First-principles data

At the r2SCAN+rVV10 level, the (100) surface of sulvanite-type Cu3VTe4 (P-43m) (ending in half a plane of Cu over 2 Te) shows an empty surface states below conduction bottom of 0.15 eV and a tensile surface stress averaged over directions of 0.1 N/m.

At the r²SCAN level, the (010) surface of LiSr2Fe2N3 (C2/c) (ending in 2 Sr over N) shows an empty surface states below conduction bottom of 0.39 eV and a tensile surface stress averaged over directions of 0.7 N/m.

According to r²SCAN, the (001) surface plane of ordered Ga0.75Al0.25P (I-42m) (top layer a half layer of Ga, then 2 P) has an empty surface states below conduction bottom of 0.65 eV and a tensile surface stress averaged over directions of -0.1 N/m.

At the r2SCAN+rVV10 level, the (10-10) surface plane of Sr3Te2S (P-3m1) (top layer Sr (out of SrTe), then Te (out of SrTe) and SrS) shows an empty surface states below conduction bottom of 0.51 eV and a tensile surface stress averaged over directions of -0.6 N/m.